[r2SCAN+rVV10] triclinic C15H11N3O6 (space group P-1): effective mass of conduction electrons along a direction inclined 5° to the reciprocal lattice vector a* = 23 m_e
[r2SCAN] orthorhombic CuPdGaO4 (space group Imma): electron effective mass me* along the a direction = 0.52 m_e, electron mass parallel to the c-axis = 0.72 m_e, effective mass of electrons along the crystallographic b axis = 1.1 m_e
[r2SCAN+U+rVV10] monoclinic RbLiFe2Cl8 (space group C2/m): effective mass of electrons normal to the (100) plane = 26 m_e, effective mass of electrons along the crystallographic b axis = 36 m_e, electron mass parallel to the c-axis = 44 m_e
[r2SCAN] tetragonal ScGe2TaO8 (space group I-4m2): mn* parallel to the (001) plane = 1.5 m_e, electron mass parallel to the c-axis = 2.9 m_e
[r2SCAN+U] orthorhombic Li2NiMn2O6 (space group Cmce): effective mass of electrons along the crystallographic b axis = 3.7 m_e, electron effective mass me* along the a direction = 6.7 m_e
[r2SCAN+U] tetragonal BaMn2V2O8 (space group I41/acd): mn* parallel to the (001) plane = 26 m_e, electron mass parallel to the c-axis = 15 m_e
[r2SCAN+rVV10] monoclinic CsBaCuBr4 (space group P21/m): effective mass of electrons along the crystallographic b axis = 0.35 m_e, electron effective mass at 9° from the c axis = 0.39 m_e, effective mass of conduction electrons along a direction inclined 9° to the reciprocal lattice vector a* = 0.51 m_e
[r2SCAN+rVV10] C18H15ClN2 (space group P-1): electron effective mass along a direction 12° from [11−1] = 4.0 m_e, effective mass of conduction electrons along a direction inclined 17° to the reciprocal lattice vector a* = 38 m_e
[r2SCAN+U+rVV10] KTl2TiBr6 (space group P-1): electron effective mass me* along the a direction = 1.9 m_e, conduction-band effective mass at 21° from the normal to the (001) plane = 6.4 m_e, electron effective mass at 5° from the normal to the ac plane = 21 m_e
[r2SCAN] rhombohedral pyrochlore La3Zn2Sb3O14: mn* parallel to the (001) plane = 0.38 m_e, electron mass parallel to the c-axis = 0.42 m_e
[r2SCAN] hexagonal KZn4SbO7 (space group P63mc): mn* parallel to the (001) plane = 0.23 m_e, electron mass parallel to the c-axis = 0.22 m_e
[r2SCAN+rVV10] triclinic C12H24MnN10O10 (space group P-1): effective mass of conduction electrons along a direction inclined 14° to the reciprocal lattice vector a* = 8.6 m_e, electron effective mass me* (14° off the b-axis) = 32 m_e